Computed values

VMo3Si4 [Pmmm] was studied in PET-OMat-S (machine-learned potential), where its lowest zone-center optical phonon frequency (negative if imaginary) equals -153.3 1/cm.

PbMg2Se4 [I-42m] was studied in HSE06, where its lowest zone-center optical phonon frequency (negative if imaginary) equals 66.46 1/cm.

FePS [P21/c] was studied in MACE-MPA-0 (machine-learned potential), where its lowest zone-center optical phonon frequency (negative if imaginary) equals 149.4 1/cm.

ordered AgGaS0.5Se1.5 [C2] was studied in r²SCAN, where its lowest zone-center optical phonon frequency (negative if imaginary) equals 24.48 1/cm.

Within PBEsol, GaAlNP [P3m1] is found to have a lowest zone-center optical phonon frequency (negative if imaginary) of 109.2 1/cm.

Within PET-OMAD-S (machine-learned potential), CdHfO3 [R-3] (+1.6% biaxial strain in the (10-10) plane) is found to have a lowest zone-center optical phonon frequency (negative if imaginary) of 93.82 1/cm.

ordered Ta0.5Nb0.5WMo4 [P-1] ((100) biaxial strain, ε = +2.4%) was studied in PBEsol, where its lowest zone-center optical phonon frequency (negative if imaginary) equals 116.7 1/cm.

Within rVV10, C2N2Se4 [P21/c] is found to have a lowest zone-center optical phonon frequency (negative if imaginary) of 23.68 1/cm.